According to r2SCAN, Ta4Mo [I4/m] has an elastic stiffness C11 of 310 GPa, an elastic stiffness C12 of 163 GPa, an elastic stiffness C13 of 164 GPa, an elastic stiffness C33 of 316 GPa, an elastic stiffness C44 of 68.1 GPa and an elastic stiffness C66 of 76.9 GPa.
According to r²SCAN+rVV10, K4SnSe4 [Pnma] has an elastic stiffness C44 of 10.6 GPa, an elastic stiffness C55 of 12.8 GPa and an elastic stiffness C66 of 10.6 GPa.
At the r²SCAN+rVV10 level, monoclinic ordered La$_3$SbTe$_{1.5}$S$_{0.5}$ [C2/m] shows an elastic stiffness C44 of 66.9 GPa, an elastic stiffness C55 of 26.7 GPa, an elastic stiffness C66 of 21.5 GPa, an elastic stiffness C15 of 20.2 GPa, an elastic stiffness C25 of -11.0 GPa and an elastic stiffness C35 of -8.8 GPa.
According to r2SCAN, hexagonal In$_5$Ir$_6$B$_2$ [P-62m] has an elastic stiffness C11 of 249 GPa, an elastic stiffness C12 of 125 GPa, an elastic stiffness C13 of 125 GPa, an elastic stiffness C33 of 365 GPa and an elastic stiffness C44 of 73.8 GPa.
According to r2SCAN, monoclinic Y$_4$N$_2$Te$_2$Se [C2/m] (remark: elastically unstable) has an elastic stiffness C46 of -15.8 GPa.
At the r2SCAN level, tetragonal Mg$_2$CaSi$_2$ [I4/mmm] shows an elastic stiffness C11 of 112 GPa, an elastic stiffness C12 of 21.4 GPa, an elastic stiffness C13 of 32.0 GPa, an elastic stiffness C33 of 135 GPa, an elastic stiffness C44 of 32.5 GPa and an elastic stiffness C66 of 27.5 GPa.
According to r2SCAN, monoclinic Zn$_2$Pd$_2$Zr [C2/m] has an elastic stiffness C44 of 51.5 GPa, an elastic stiffness C55 of 38.9 GPa, an elastic stiffness C66 of 32.9 GPa, an elastic stiffness C15 of -25.1 GPa, an elastic stiffness C25 of 6.5 GPa and an elastic stiffness C35 of 33.6 GPa.
At the r2SCAN level, CaZnO2 [P3121] (remark: elastically unstable) shows an elastic stiffness C11 of 143 GPa, an elastic stiffness C12 of 141 GPa, an elastic stiffness C13 of 76.9 GPa, an elastic stiffness C33 of 149 GPa, an elastic stiffness C44 of 28.6 GPa and an elastic stiffness C14 of 14.4 GPa.
At the r2SCAN level, triclinic Al$_3$Ca$_8$ [P-1] shows an elastic stiffness C45 of 0.0 GPa, an elastic stiffness C46 of 5.0 GPa and an elastic stiffness C56 of 1.0 GPa.
According to r²SCAN+U and PBEsol+U, monoclinic Mo$_2$TiSr$_3$O$_9$ [C2] has an elastic stiffness C46 of -19.3 GPa.
At the r2SCAN level, monoclinic Ni$_4$Hf$_3$Sc [Pm] shows an elastic stiffness C44 of 63.0 GPa, an elastic stiffness C55 of 25.1 GPa, an elastic stiffness C66 of 59.9 GPa, an elastic stiffness C15 of 2.1 GPa, an elastic stiffness C25 of 2.6 GPa and an elastic stiffness C35 of 4.5 GPa.
According to r2SCAN, double perovskite IrMgSm$_2$O$_6$ has an elastic stiffness C11 of 246 GPa, an elastic stiffness C12 of 170 GPa, an elastic stiffness C13 of 112 GPa, an elastic stiffness C22 of 264 GPa, an elastic stiffness C23 of 126 GPa and an elastic stiffness C33 of 296 GPa.
At the r²SCAN+rVV10 level, Y4ScSb5 [I4/m] shows an elastic stiffness C11 of 145 GPa, an elastic stiffness C12 of 35.2 GPa, an elastic stiffness C13 of 19.6 GPa, an elastic stiffness C33 of 159 GPa, an elastic stiffness C44 of 27.4 GPa and an elastic stiffness C66 of 42.9 GPa.
At the r2SCAN level, monoclinic TiInNiS$_3$ [P2$_1$/m] shows an elastic stiffness C46 of 9.6 GPa.
According to r2SCAN, tetragonal PdRuZr$_4$ [P4/mmm] has an elastic stiffness C11 of 234 GPa, an elastic stiffness C12 of 89.0 GPa, an elastic stiffness C13 of 104 GPa, an elastic stiffness C33 of 168 GPa, an elastic stiffness C44 of 63.9 GPa and an elastic stiffness C66 of 50.7 GPa.
According to r²SCAN+U, MnSi2O5 [C2/c] has an elastic stiffness C46 of 49.9 GPa.